First-principles data

| Formula | Symmetry | Method | Result |
|---|---|---|---|
| Ba2YGaTe5 | Cmc21 | r2SCAN | conventional cell volume (36 atoms) 1308 Å³ |
| Ti2TaIr | P42/mmc, tetragonal | r2SCAN | conventional cell volume 128.9 Å³; number of formula units Z 2; volume per atom 16.11 Å³ |
| CrGeTe2 | P-3m1 | PET-OMat-S (machine-learned potential) | unit cell volume (4 atoms) 103.4 Å³ |
| Ta5GaSi2 | I4/mcm, tetragonal | r2SCAN | unit cell volume (Z = 4) 514.2 Å³ |
| SeO2 | Pmc21 | r2SCAN+D3(BJ) | unit cell volume 168.2 Å³; number of formula units Z 4 |
| AgMgZnGaS4 | I-4, tetragonal | PBEsol | volume of the unit cell (16 atoms) 334.1 Å³ |
| InAl2BP4 | R3m, rhombohedral | r2SCAN | unit cell volume (hexagonal axes, Z = 3) 470.6 Å³ |
| Ba2CrPuO6 | Fm-3m | r2SCAN+U | volume of the unit cell (40 atoms) 569.2 Å³ |